Calculated properties

| Formula | Symmetry | experiment | Theory | Remark | Formation energy per atom [eV/atom] |
|---|---|---|---|---|---|
| Cs2TlVSe4 | I-42m | - | r2SCAN | - | -1.1 |
| epsilon-CoSi | - | formation enthalpy = -100.4 kJ/mol, or -0.5203 eV/atom (298 K) | r2SCAN | - | -0.5 |
| Ac2SnTe | I4_1/amd | - | r2SCAN | - | -1.4 |
| Sc3P2Te | P63/mmc | - | r2SCAN | - | -1.7 |
| SrMgSi | Pnma | - | LAK | - | -0.4 |
| YHf2NbO8 | I-4 | - | MACE-MPA-0 (machine-learned potential) | - | -3.4 |
| Si2ZrGeO8 | I-42m | - | r2SCAN | - | -2.5 |
| Ca2SbH | Cmcm | - | r2SCAN | - | -1.1 |
| A15 V3Ir | - | - | vdW-DF-cx | - | -0.5 |
| Na3Ir2O6 | R-3 | - | r2SCAN | - | -1.2 |
| CaLaIrAu | Amm2 | - | r2SCAN | doubtful: it includes the strain energy of another functional's geometry | -0.7 |
| HfGeSi | Cmcm | - | PBEsol | - | -0.6 |
| Ti3Mn2Pd | P4/mmm | - | r2SCAN | doubtful: it includes the strain energy of another functional's geometry | -0.3 |
| CsKMoSe4 | P2_1/m | - | r2SCAN+rVV10 | - | -1.0 |
| ZrNb5C4 | C2/m | - | r2SCAN | - | -0.6 |
| BiScGaO4 | R-3m | - | r2SCAN | - | -2.3 |